Calculated properties

At the r2SCAN+rVV10 with HSE06 band edges level, a CaGa2As2(11-20) [R-3m]/BaSiF6(11-20) [R-3m] junction shows a valence band offset ΔEv (positive if lower in the substrate) of 7.72 eV and a conduction band offset ΔEc (positive if lower in the substrate) of -2.19 eV. According to vdW-DF2, Zr6ZnSb2 in No. 189 (at 2 GPa) has a DOS within ~0.2 eV of EF of 0.695 states/eV per atom.